Computed values

compound; symmetry; method; avg. Bader charge (La) [e]; avg. Bader charge (Ag) [e]
La2Mg3Ag; Pmm2, No. 25; r2SCAN; 0.73; -1.67